InGa2N3 [Cmc2_1], temperature: 300 by DFT (r2SCAN) → κL along the highest-κ direction at 300 K (r2SCAN, BTE) 69.87 W/mK, r2SCAN-BTE orientationally averaged lattice thermal conductivity at 300 K in the isotopically pure limit 70.94 W/mK, relative weight of four-phonon processes in the scattering of heat-conducting phonons at 300 K (r2SCAN Boltzmann transport) 3.5 %, cutoff MFP giving half of the total lattice thermal conductivity at 300 K by the BTE with the r2SCAN meta-GGA 448.4 nm, aa component of the lattice thermal conductivity tensor at 300 K (BTE with r2SCAN force constants) 64.79 W/mK, lattice contribution to the thermal conductivity along b at 300 K (Boltzmann transport, r2SCAN meta-GGA) 66.63 W/mK
ordered MgSn0.5Ge0.5N2 [Pc], temperature: 300 by DFT (r2SCAN) → κL along the highest-κ direction at 300 K (r2SCAN, BTE) 46.73 W/mK, r2SCAN-BTE orientationally averaged lattice thermal conductivity at 300 K in the isotopically pure limit 48.09 W/mK, relative weight of four-phonon processes in the scattering of heat-conducting phonons at 300 K (r2SCAN Boltzmann transport) 2.0 %, cutoff MFP giving half of the total lattice thermal conductivity at 300 K by the BTE with the r2SCAN meta-GGA 387.6 nm, aa component of the lattice thermal conductivity tensor at 300 K (BTE with r2SCAN force constants) 43.14 W/mK, lattice contribution to the thermal conductivity along b at 300 K (Boltzmann transport, r2SCAN meta-GGA) 44.36 W/mK
ZnTe by r2SCAN+rVV10 → κL along the highest-κ direction at 300 K (r2SCAN, BTE) 20.38 W/mK
ordered Hg0.75Zn0.25S [Pmn2_1] by r2SCAN+rVV10 → κL along the highest-κ direction at 300 K (r2SCAN, BTE) 0.57 W/mK